DFT results

CoNiS₄ [C2/m, no. 12] / r2SCAN+rVV10 / shortest Co–S bond length 2.22 angstrom / shortest Ni–S bond length 2.25 angstrom
TlPuSn2Br8 [P2/m] / r2SCAN+rVV10 / shortest Pu–Br bond length 2.87 angstrom / shortest Sn–Br bond length 2.88 angstrom / shortest Tl–Br bond length 3.21 angstrom
C₅H₅N₃OS [P2₁/c, no. 14] / r2SCAN+rVV10 / shortest C–S bond length 1.74 angstrom
GaZnNi [P4₂/mmc, no. 131] / DFT (r2SCAN) / shortest Ni–Ga bond length 2.44 angstrom / shortest Ni–Zn bond length 2.44 angstrom